Simulation summary

Task: estimate the r2SCAN+SOC result for BaScZn (space group P4/mmm, #123).
Answer: volume of the unit cell (6 atoms) 176.6 Å³